crystal & space group & method & mobility of electrons at 900 K by AMSET [cm²/(V s)] & peak power factor with electrons at 900 K by AMSET [μW/(cm K²)] & Seebeck coefficient with 10¹⁹ electrons per cm³ at 900 K by AMSET [μV/K] & peak figure of merit with electrons at 900 K for an assumed lattice & mobility of electrons at 900 K by AMSET along the second-best axis [cm²/(V s)] & rate at which polar phonons scatter electrons in the pure crystal at 900 K [per ps] \\
\hline
Sc3Cu2AgSe6 & C2/m & AMSET without the carriers' screening of phonons (r2SCAN's bands fitted to HSE06's, with spin-orbit coupling) & 5 & 17.6 & -539 & 0.96 & 5 & 302.6 \\